Computed values

| compound | symmetry | functional | bulk modulus B [GPa] |
|---|---|---|---|
| Mg₂O₇V₂ | C2/m, no. 12 | DFT-PBEsol | 114 |
| FeSbTa | P6₃mc, no. 186 | SevenNet-0 (machine-learned potential) | 151 |
| Ca₄LaTe₅ | I4/mmm, no. 139 | DFT-PBEsol | 45 |
| Ba₃P₆Si₄ | P2₁/m, no. 11 | DFT-r2SCAN | 55 |
| Cs₂O₁₂TeW₃ | P6₃, no. 173 | r2SCAN+D3 | 61 |
| AlSc₃Zr₄ | Immm, no. 71 | DFT-r2SCAN | 79 |
| GeIr₃Np₂ | P6₃/mmc, no. 194 | DFT-r2SCAN | 181 |
| Sc3SiC | Pm-3m | DFT-PBEsol | 116 |